Calculated properties

CaCrF₄ [#140], double counting: following, kelvin: 600 by PBEsol+DMFT at 600 K, paramagnetic -> DMFT band gap in the paramagnetic phase 3.5 eV, largest dynamically screened local magnetic moment along a single axis in the paramagnetic phase (DMFT) 3.9 Bohr magnetons, largest single-axis instantaneous local moment from dynamical mean-field theory 3.95 Bohr magnetons
CaHf₂S₄ [#10] by r2SCAN+rVV10 -> density ρ 5.89 g cm⁻³, crystal binding energy relative to isolated atoms 5.93 eV per atom, electronic density of states at the Fermi level N(EF) 0.314 per eV per atom
FeBr₃ (iron tribromide) [#148] by r2SCAN+rVV10 -> density ρ 4.52 g cm⁻³, decomposition energy (negative if stable) -46 meV atom⁻¹, crystal binding energy relative to isolated atoms 3.02 eV per atom [observed: density 4.5 g/cm³ (hexagonal), cohesive energy 2.64 eV per atom (heats of formation)]
Cs4HgTe2I2 [I4/mmm] by r2SCAN+rVV10 -> average volume per atom 47 Å³/atom
LiCdSb [#186] by hybrid DFT (HSE06) -> calculated minimum direct energy gap 0.70 eV
RuOs₃Si₄ [#146] by DFT (r2SCAN) (remark: without LO-TO splitting) -> maximum zone-center phonon frequency (no LO-TO splitting) 472 cm⁻¹
ScOsSi [P-62m] by DFT (PBEsol) -> net magnetization 0.0 μB per atom
KZn2PS [I4mm] by G0W0 with the Bethe-Salpeter equation (from r2SCAN) -> lowest G₀W₀-BSE excitation energy at Q = 0 3.00 eV, calculated excitonic binding energy entering the optical bandgap 0.22 eV